Compound, Space group, Theory, Result
monoclinic ScCrSbO6, Cc, r2SCAN+U, cell volume (Z = 4) 401.4 Å³; volume per atom 11.15 Å³
monoclinic Cu4MoO5, C2/m, DFT (r2SCAN), unit cell volume 523.6 Å³; number of atoms in the cell 40; volume per atom 13.09 Å³
tetragonal La2NiAl8, P4/mmm, DFT (PBE), volume of the unit cell 219.8 Å³; number of formula units Z 1
monoclinic Ba3Hf3AsP5, Cm, DFT (PBEsol), unit cell volume (Z = 2) 572.6 Å³